DFT results

| compound | symmetry | functional | result |
|---|---|---|---|
| orthorhombic perovskite strontium zirconium oxide | #62 | r²SCAN | mean phonon frequency ⟨ω⟩ for Sr atoms 129 cm⁻¹; mean phonon frequency ⟨ω⟩ for Zr atoms 232 cm⁻¹; mean phonon frequency ⟨ω⟩ for O atoms 380 cm⁻¹ |
| Ba5Mg | C2/m | r²SCAN | N(E) within ~0.2 eV of EF 1.458 states/eV per atom; Voigt–Reuss–Hill shear modulus 5.91 GPa; Young's modulus E in the Hill approximation 14.47 GPa; polycrystalline Poisson's ratio ν (Hill average) 0.224; vL (polycrystal) 2.212 km/s; transverse acoustic velocity vT in polycrystalline form 1.319 km/s |
| Zn0.375Cd0.625Se/Hg0.125Zn0.5625Cd0.3125Se on InP(001) | - | HSE06+SOC | Ec(second layer) - Ec(first layer) -0.0457 eV; Ev(first layer) - Ev(second layer) -0.0665 eV; calculated Eg(first layer) 1.62 eV; calculated Eg(second layer) 1.51 eV |
| Ca2Pd4Ge3Si | #115 | r²SCAN | average volume per atom 18.4 Å3/atom |